{"formula": "Mn2Ge", "sg": "I4/mmm", "xc": "DFT-HSE06", "density of states within about 0.2 eV of the Fermi energy [states/eV per atom]": 0.443, "DOS spin polarization near E_F [%]": -28.41, "highest spin moment of any atom [μ_B]": 4.194}
{"formula": "GeCl3", "sg": "R-3", "xc": "PET-OMAD-S+D3(BJ) (machine-learned potential)", "lowest q = 0 optical phonon frequency ν_opt (minus sign if imaginary) [1/cm]": 34.44}
{"formula": "ScZrNi2Al4", "sg": "Amm2", "xc": "DFT-r2SCAN", "Sc-site V_zz [×10²¹ V/m²]": -2.59, "scandium electric field gradient (EFG) asymmetry parameter": 0.55, "abs(C_Q) for Sc [MHz]": 13.8, "highest nuclear quadrupole resonance frequency of scandium [MHz]": 2.86, "Zr-site V_zz [×10²¹ V/m²]": -6.93, "zirconium electric field gradient (EFG) asymmetry parameter": 0.64}
{"formula": "TiPd5Sb", "sg": "P4/mmm", "case": "neutral palladium vacancy (VPd) (10-fold site), supercell size: 28 atoms, reference: pure elements", "xc": "DFT-r2SCAN", "E_f [eV]": 1.5}
{"formula": "Fe7Al", "sg": "I4/mmm", "case": "(001) surface plane", "xc": "DFT-r2SCAN", "r2SCAN E_ads(N2, molecular) [eV]": -0.67}
{"formula": "C7H12N2O6", "sg": "P21", "xc": "r2SCAN+rVV10", "energy above the convex hull [meV atom⁻¹]": 184, "cohesive energy per atom [eV atom⁻¹]": 4.59, "calculated density [g/cc]": 1.55}
{"formula": "Ta7V6", "sg": "R-3m", "xc": "DFT-r2SCAN", "V/N [A^3/atom]": 16}
{"formula": "SrAg2Se2", "sg": "I4/mmm", "xc": "SevenNet-0 (machine-learned potential)", "lowest q = 0 optical phonon frequency ν_opt (minus sign if imaginary) [1/cm]": 45.17}
{"formula": "melt-quenched amorphous AsSe (atomic ratio As:Se = 19:81)", "xc": "r2SCAN+rVV10", "remark": "a learned potential made the glass; this method failed its lab check; its conductivities tend to be low", "100 K thermal conductivity by the Allen-Feldman (AF) method [W/m-K]": 0.129, "150 K thermal conductivity by the Allen-Feldman (AF) method [W/m-K]": 0.135, "200 K thermal conductivity by the Allen-Feldman (AF) method [W/m-K]": 0.138, "250 K thermal conductivity by the Allen-Feldman (AF) method [W/m-K]": 0.140, "400 K thermal conductivity by the Allen-Feldman (AF) method [W/m-K]": 0.141, "500 K thermal conductivity by the Allen-Feldman (AF) method [W/m-K]": 0.142}
{"formula": "VMn2As", "sg": "Fm-3m", "case": "(110) surface plane, 16.0-Å-thick slab", "xc": "DFT-PBEsol", "remark": "doubtful", "density of states within about 0.2 eV of the Fermi energy [states/eV per atom]": 0.609, "DOS spin polarization near E_F [%]": -29.76, "highest spin moment of any atom [μ_B]": 1.445}
{"formula": "Y2AlSi2", "sg": "Immm", "xc": "DFT-r2SCAN", "bare Drude plasma energy [eV]": 4.06, "minimum unscreened ħω_p over polarizations [eV]": 3.11, "lowest plasmon frequency [eV]": 15.19, "solar energy absorption of an opaque layer [%]": 48, "visible light transmission (VLT) through a 10 nm film [%]": 23, "width of the hyperbolic region [eV]": 0.00}
{"formula": "Zn3P2S8", "sg": "P-4n2", "xc": "DFT-r2SCAN", "m_h (∥ ab) [m₀]": 1.6, "hole mass parallel to the c-axis [m₀]": 0.95}
{"formula": "Rb2SbSeCl5", "sg": "I4mm", "case": "+3.38% shear strain between [110] and [001]", "xc": "DFT-HSE06", "theoretical band-gap energy [eV]": 1.2}
{"formula": "VNO", "sg": "P21/c", "xc": "DFT-r2SCAN", "remark": "doubtful", "electron band mass [m₀]": 2.08}
{"formula": "YRhIrGe2", "sg": "I-4m2", "xc": "DFT-r2SCAN", "interband ε_2 averaged over 800–2500 nm": 27}
{"formula": "Tl3BSe3", "sg": "P21/m", "case": "electrons", "xc": "HSE06 with spin–orbit coupling", "S at carrier concentration 1e+18 cm⁻³ and T = 300 K [μV/K]": -460, "S at carrier concentration 1e+19 cm⁻³ and T = 300 K [μV/K]": -272, "S at carrier concentration 1e+20 cm⁻³ and T = 300 K [μV/K]": -118, "S at carrier concentration 1e+21 cm⁻³ and T = 300 K [μV/K]": -27}
{"formula": "BiGa2Se4", "sg": "P4/nnc", "xc": "r2SCAN+rVV10", "B/G": 1.26, "longitudinal wave velocity [km/s]": 3.02, "shear wave velocity [km/s]": 1.88, "Debye-averaged speed of sound [km/s]": 2.07, "Debye temperature θ_D [K]": 205, "κ_ph,min [W/m-K]": 0.42}
{"formula": "Ag2In", "sg": "C2/c", "xc": "DFT-r2SCAN", "ε_2^inter(0.5 eV)": 67, "ε_2^inter(0.75 eV)": 39, "ε_2^inter(1 eV)": 26, "ε_2^inter(1.25 eV)": 21, "ε_2^inter(1.5 eV)": 18, "ε_2^inter(2 eV)": 14}
{"formula": "La2Hf2O7", "sg": "Cmc21", "xc": "DFT-r2SCAN", "distance between the nearest hafnium and oxygen atoms [Å]": 2.01, "distance between the nearest lanthanum and oxygen atoms [Å]": 2.37}
{"formula": "WP3O9", "sg": "Cc", "xc": "r2SCAN+U", "width of the fully spin-polarized energy window below the VBM [eV]": 2.68, "opposite-spin conduction band edge above the CBM [eV]": 0.28}
{"formula": "TaNb3Mn8AlSn3", "sg": "Pm-3m", "xc": "DFT-r2SCAN", "maximum atomic magnetic moment μ_max [μ_B]": 3.44, "J_s [T]": 0.99, "abs((N_↑ − N_↓)/(N_↑ + N_↓)) at E_F [%]": 34, "ferromagnetic stabilization energy relative to the lowest competing magnetic order [meV per magnetic atom]": 160}
{"formula": "MnSbTe2I", "sg": "C2/m", "xc": "r2SCAN+rVV10", "VBM-referenced center of mass of the occupied Te 5s partial DOS [eV]": -11.06, "number of 5p electrons per tellurium atom in filled states": 4.4, "VBM-referenced center of mass of the occupied Te 5p partial DOS [eV]": -2.63, "number of 5p electrons per iodine atom in filled states": 5.5, "VBM-referenced center of mass of the occupied I 5p partial DOS [eV]": -2.38}
{"formula": "RbCuAuCl6", "sg": "P1", "xc": "r2SCAN+U+rVV10", "size of the spin moment per copper atom with spin-orbit interaction included [μ_B]": 0.56, "net spin moment μ_S from a spin-orbit calculation [μB per formula unit]": 1.00}
{"formula": "FeAs2O", "sg": "Pmc21", "xc": "r2SCAN+rVV10", "hydrostatic pressure coefficient of the energy gap [meV/GPa]": -114, "theoretical volume deformation potential of the band gap a_V [eV]": 3.41, "theoretical rate of change of the minimum vertical gap with the natural logarithm of volume [eV]": 3.41, "d ln M/d ln V": 0.11, "bulk modulus B [GPa]": 29.9}